First-principles data

Q: What does r2SCAN give for monoclinic ordered RuSb₁.₅P₀.₅ [#6] (at T = 600 K)?
A: The cubic forces at classical thermal displacements percent of harmonic is 19, the four phonon percent of heat carrying phonons scattering is 7 and the tunnelling percent of conductivity is 2.

Q: What does r2SCAN give for cubic RhSbS [#198] (at T = 300 K)?
A: The cubic forces at classical thermal displacements percent of harmonic is 13, the four phonon percent of heat carrying phonons scattering is 3 and the tunnelling percent of conductivity is 0.00.

Q: What does r2SCAN give for trigonal AlSnO₃ [#162] (at T = 600 K)?
A: The cubic forces at classical thermal displacements percent of harmonic is 20, the four phonon percent of heat carrying phonons scattering is 6 and the tunnelling percent of conductivity is 4.

Q: What does r2SCAN give for CuAl3P2Se2 [P-4m2] (at 600 K)?
A: The cubic forces at classical thermal displacements percent of harmonic is 25, the four phonon percent of heat carrying phonons scattering is 25 and the tunnelling percent of conductivity is 4.

Task: estimate the r2SCAN result for monoclinic ZnNbO₃F [#12] (at T = 600 K).
Answer: cubic forces at classical thermal displacements percent of harmonic 21, four phonon percent of heat carrying phonons scattering 17 and tunnelling percent of conductivity 24

Q: What does r2SCAN give for trigonal Sr₂CdZnO₂S₂ [#156] (at T = 300 K)?
A: The cubic forces at classical thermal displacements percent of harmonic is 22, the four phonon percent of heat carrying phonons scattering is 9 and the tunnelling percent of conductivity is 2.

Q: What does r2SCAN give for triclinic CuU₃O₁₀ [#2] (at T = 300 K)?
A: The cubic forces at classical thermal displacements percent of harmonic is 16, the four phonon percent of heat carrying phonons scattering is 11 and the tunnelling percent of conductivity is 8.

Task: estimate the r2SCAN result for SrSiN2 [P21/c] (at 300 K).
Answer: cubic forces at classical thermal displacements percent of harmonic 13, four phonon percent of heat carrying phonons scattering 10 and tunnelling percent of conductivity 9

Q: What does r²SCAN+rVV10 give for MgCdTe2 [Pmn21] (at 300 K)?
A: The cubic forces at classical thermal displacements percent of harmonic is 24, the four phonon percent of heat carrying phonons scattering is 23 and the tunnelling percent of conductivity is 1.

Task: estimate the r²SCAN+U result for AgMn3O8 [C2/m] (at 600 K).
Answer: cubic forces at classical thermal displacements percent of harmonic 25, four phonon percent of heat carrying phonons scattering 19 and tunnelling percent of conductivity 23

Task: estimate the r2SCAN result for Ba3Sr2Si2N6 [C2/c] (at 300 K).
Answer: cubic forces at classical thermal displacements percent of harmonic 15, four phonon percent of heat carrying phonons scattering 8 and tunnelling percent of conductivity 12

Task: estimate the r2SCAN result for rhombohedral MgAl₁₀O₁₆ [#160] (at T = 300 K).
Answer: cubic forces at classical thermal displacements percent of harmonic 11, four phonon percent of heat carrying phonons scattering 2 and tunnelling percent of conductivity 6

Q: What does r²SCAN+rVV10 give for 3R-WS₂ (at T = 600 K)?
A: The cubic forces at classical thermal displacements percent of harmonic is 16, the four phonon percent of heat carrying phonons scattering is 12 and the tunnelling percent of conductivity is 0.00.

Q: What does r²SCAN+rVV10 give for orthorhombic Cd₃TeSe₂ [#43] (at T = 300 K)?
A: The cubic forces at classical thermal displacements percent of harmonic is 24, the four phonon percent of heat carrying phonons scattering is 26 and the tunnelling percent of conductivity is 10.

Q: What does r2SCAN give for Ni3Sn4 [C2/m] (at 300 K)?
A: The cubic forces at classical thermal displacements percent of harmonic is 20, the four phonon percent of heat carrying phonons scattering is 6 and the tunnelling percent of conductivity is 4.

Q: What does r2SCAN give for tetragonal La₂Zr₂O₅S₂ [#139] (at T = 300 K)?
A: The cubic forces at classical thermal displacements percent of harmonic is 15, the four phonon percent of heat carrying phonons scattering is 5 and the tunnelling percent of conductivity is 3.

Task: estimate the r2SCAN result for Sr3WO6 [R-3] (at 300 K).
Answer: cubic forces at classical thermal displacements percent of harmonic 16, four phonon percent of heat carrying phonons scattering 4 and tunnelling percent of conductivity 6

Q: What does r2SCAN give for orthorhombic BaNiC₂ [#38] (at T = 300 K)?
A: The cubic forces at classical thermal displacements percent of harmonic is 18, the four phonon percent of heat carrying phonons scattering is 6 and the tunnelling percent of conductivity is 0.00.

Task: estimate the r2SCAN result for hexagonal Cs₃Ga₂F₉ [#194] (at T = 300 K).
Answer: cubic forces at classical thermal displacements percent of harmonic 22, four phonon percent of heat carrying phonons scattering 16 and tunnelling percent of conductivity 26

Q: What does r2SCAN give for Zn2BeO3 [Imm2] (at 300 K)?
A: The cubic forces at classical thermal displacements percent of harmonic is 18, the four phonon percent of heat carrying phonons scattering is 6 and the tunnelling percent of conductivity is 1.

Task: estimate the r2SCAN result for tetragonal ZnGeP₂ [#115] (at T = 600 K).
Answer: cubic forces at classical thermal displacements percent of harmonic 22, four phonon percent of heat carrying phonons scattering 21 and tunnelling percent of conductivity 0.00

Q: What does r²SCAN+rVV10 give for monoclinic RbVP₂S₇ [#5] (at T = 300 K)?
A: The cubic forces at classical thermal displacements percent of harmonic is 17, the four phonon percent of heat carrying phonons scattering is 23 and the tunnelling percent of conductivity is 21.

Q: What does r²SCAN+rVV10 give for hexagonal WMo₃Se₂S₆ [#187] (at T = 300 K)?
A: The cubic forces at classical thermal displacements percent of harmonic is 12, the four phonon percent of heat carrying phonons scattering is 3 and the tunnelling percent of conductivity is 0.00.

Q: What does r²SCAN+U+rVV10 give for CoS2O6F2 [P-3] (at 300 K)?
A: The cubic forces at classical thermal displacements percent of harmonic is 13.